V6Ga2C (I4/mmm, no. 139) by DFT-r2SCAN → volume of the conventional unit cell 230.6 Å³, number of atoms in the cell 18
SiO2(NO2)(NO3) (R-3m, no. 166) by HSE06+D3 → volume of the conventional unit cell (hexagonal axes, 120 atoms) 1534 Å³
NiTiF6 (R-3, no. 148) by r²SCAN+U → volume of the conventional unit cell (hexagonal axes) 302.9 Å³, number of atoms in the cell 24
NaAl2S3I (Cm, no. 8) by DFT-HSE06 → volume of the conventional unit cell (14 atoms) 375.2 Å³
Fe2O3 (R-3c, no. 167) by rigid-ion Morse (force field) → volume of the conventional unit cell (hexagonal axes, 30 atoms) 285.1 Å³
In2Pd3Zn (P4/mmm, no. 123) by DFT-r2SCAN → volume of the conventional unit cell (6 atoms) 97.59 Å³, volume per atom 16.27 Å³
diopside (CaMgSi2O6) (C2/c, no. 15) by r²SCAN+rVV10 → volume of the conventional unit cell 434.7 Å³, number of formula units Z 4, volume per atom 10.87 Å³
KLiCdS2 (P3m1, no. 156) by TPSSh → volume of the conventional unit cell 118.2 Å³, number of formula units Z 1
RhCo2Ni (P4/mmm, no. 123) by DFT-PBEsol → volume of the conventional unit cell 45.39 Å³, number of formula units Z 1
LaSc4Al2N7 (I4mm, no. 107) by DFT-PBE → volume of the conventional unit cell (Z = 2) 335.8 Å³, volume per atom 11.99 Å³
Pt6Se5STe6 (P31m) by PBE+D3(BJ) → volume of the conventional unit cell 387.7 Å³, number of formula units Z 1
RbKPb2Sb2 (P3m1, no. 156) by DFT-r2SCAN → volume of the conventional unit cell 237.5 Å³, number of formula units Z 1
MgHgTe2 (I-42d) by r²SCAN+rVV10 → volume of the conventional unit cell 544.3 Å³, number of formula units Z 4
SnHg2STe2 (P-3m1, no. 164) by DFT-r2SCAN → volume of the conventional unit cell 160.5 Å³, number of formula units Z 1, volume per atom 26.76 Å³
NbTaV (Imma, no. 74) by r²SCAN-L → volume of the conventional unit cell (12 atoms) 205.2 Å³, volume per atom 17.10 Å³
Na2HgO2 (I4/mmm, no. 139) by DFT-r2SCAN → volume of the conventional unit cell 151.7 Å³, number of atoms in the cell 10